Simulation summary

SevenNet-l3i5 (machine-learned potential) predicts that Zn$_3$Cu$_2$O$_5$ (Immm) has a formation enthalpy of -0.75 eV per atom.
r2SCAN predicts that Pd$_4$InAs$_3$ (Imm2) has a formation enthalpy of -0.39 eV per atom.
HSE06 gives Ba$_2$In$_3$GaO$_8$ (P3) a formation enthalpy of -1.90 eV per atom.
r2SCAN gives Ca$_2$In (P6$_3$/mmc) a formation enthalpy of -0.44 eV per atom.
PBEsol predicts that Y$_2$Pt$_3$NiAl$_2$ (P3m1) has a formation enthalpy of -1.02 eV per atom.
r2SCAN gives Mg$_5$Pd$_2$Zn (Pbam) a formation enthalpy of -0.39 eV per atom.
LDA predicts that Hf₂ZrGeS₈ (#65) (remark: doubtful: it includes the strain energy of another functional's geometry) has a formation enthalpy of -1.25 eV per atom.
MACE-MPA-0 (machine-learned potential) predicts that FeCoB$_2$ (Imm2) has a formation enthalpy of -0.20 eV per atom.